Simulation summary

| Crystal | Space group | Functional | Result |
|---|---|---|---|
| Li2WO4 | I-42m | r2SCAN | volume of the conventional unit cell (Z = 2) 186.9 Å³; volume per atom 13.35 Å³ |
| Cs3Lu2Br9 | P-3m1 | PBE | volume of the conventional unit cell 545.9 Å³; number of atoms in the cell 14; volume per atom 38.99 Å³ |
| PdNiSi2 | Pmn21 | MACE-MPA-0 (machine-learned potential) | volume of the conventional unit cell 107.9 Å³; number of formula units Z 2; volume per atom 13.48 Å³ |
| Pb2BiAsO6 | P4/mmm | MACE-MPA-0 (machine-learned potential) | volume of the conventional unit cell (Z = 1) 150.6 Å³; volume per atom 15.06 Å³ |
| Co2TiSnO6 | R3 | r2SCAN | volume of the conventional unit cell (hexagonal axes) 323.8 Å³; number of atoms in the cell 30 |
| CrRu2 | C2/m | PBEsol | volume of the conventional unit cell (12 atoms) 152.6 Å³ |
| Y6B | R-3m | r2SCAN | volume of the conventional unit cell (hexagonal axes) 643.0 Å³; number of atoms in the cell 21 |
| La4B4ICl4 | C2/m | r2SCAN+rVV10 | volume of the conventional unit cell 602.2 Å³; number of formula units Z 2; volume per atom 23.16 Å³ |
| RuGe2 | Cmce | LDA | volume of the conventional unit cell 381.7 Å³; number of atoms in the cell 24; volume per atom 15.90 Å³ |
| B6O | R-3m | r2SCAN+rVV10 | volume of the conventional unit cell (hexagonal axes, 42 atoms) 306.2 Å³ |
| NaScSe2 | P-3m1 | HSE06 | volume of the conventional unit cell 93.05 Å³; number of formula units Z 1 |
| Hg2ZnTe3 | Cc | r2SCAN | volume of the conventional unit cell (24 atoms) 789.8 Å³ |